Simulation summary

AgGa [No. 59]; r²SCAN; real dielectric function ε$_1$(633 nm): -26; optical dielectric constant (imaginary part, 633 nm): 21
Mg$_6$Au$_5$Zn [No. 71]; r²SCAN; real dielectric function ε$_1$(633 nm): -32; optical dielectric constant (imaginary part, 633 nm): 14
Ru$_4$CuGa$_5$ [No. 123]; r²SCAN; real dielectric function ε$_1$(633 nm): 2.4; optical dielectric constant (imaginary part, 633 nm): 12
Mg$_3$Ru$_2$ZnSn$_3$ [No. 189]; r²SCAN; real dielectric function ε$_1$(633 nm): 6.7; optical dielectric constant (imaginary part, 633 nm): 19
SrPd$_2$Bi [No. 166]; r²SCAN+rVV10; real dielectric function ε$_1$(633 nm): -4.8; optical dielectric constant (imaginary part, 633 nm): 12
Ba$_2$Pd$_6$AlB [No. 166]; r²SCAN; real dielectric function ε$_1$(633 nm): 2.7; optical dielectric constant (imaginary part, 633 nm): 19
Ca$_2$LaPt$_2$ [No. 11]; r²SCAN; real dielectric function ε$_1$(633 nm): -2.6; optical dielectric constant (imaginary part, 633 nm): 11
Y$_3$PtAl$_5$ [No. 189]; r²SCAN; real dielectric function ε$_1$(633 nm): 4.0; optical dielectric constant (imaginary part, 633 nm): 23
Ta$_5$Ga$_4$ [No. 193]; r²SCAN; real dielectric function ε$_1$(633 nm): 0.06; optical dielectric constant (imaginary part, 633 nm): 23
ScMnCoC2 [I-4m2]; r²SCAN; real dielectric function ε$_1$(633 nm): 4.2; optical dielectric constant (imaginary part, 633 nm): 20
La$_5$YCu$_6$ [No. 71]; r²SCAN; real dielectric function ε$_1$(633 nm): -2.1; optical dielectric constant (imaginary part, 633 nm): 13
Mg$_2$PtAg [No. 225]; r²SCAN; real dielectric function ε$_1$(633 nm): -13; optical dielectric constant (imaginary part, 633 nm): 6.4
LaThNi$_2$ [No. 11]; r²SCAN; real dielectric function ε$_1$(633 nm): -2.4; optical dielectric constant (imaginary part, 633 nm): 22
Au$_7$As [No. 225]; r²SCAN; real dielectric function ε$_1$(633 nm): -16; optical dielectric constant (imaginary part, 633 nm): 19
CaAuAl$_4$ [No. 63]; r²SCAN; real dielectric function ε$_1$(633 nm): -1.6; optical dielectric constant (imaginary part, 633 nm): 29
DyPt₈P₂ [C2/m]; r²SCAN; real dielectric function ε$_1$(633 nm): -3.0; optical dielectric constant (imaginary part, 633 nm): 22